Compound & Symmetry & Method & Electron density of states mass [m_e] & Effective density of conduction states at 300 K [per cm³] & Distance to the next conduction band [eV] & Hole mass [m_e] & Hole density of states mass [m_e] & Effective density of valence states at 300 K [per cm³] \\
\hline
ThNCl & P4/nmm & r2SCAN meta-GGA & 0.73 & 1.6e+19 & 0.97 & 1.2 & 6.1 & 3.8e+20 \\